| formula | symmetry | theory | result |
|---|---|---|---|
| ordered Sr0.25Ca0.75Ni | P3m1 | r2SCAN+rVV10 | conventional cell volume (8 atoms) 201.8 Å³ |
| In2 O5 Si1 | Pnnm | PBE0 | unit cell volume (Z = 4) 457.6 Å³ |
| CoGa3O6 | P21/m | r2SCAN | unit cell volume 201.8 Å³; number of atoms in the cell 20 |
| Mg6 Ni1 Pd4 Pt1 | I4/mmm | HISS | unit cell volume (24 atoms) 369.4 Å³ |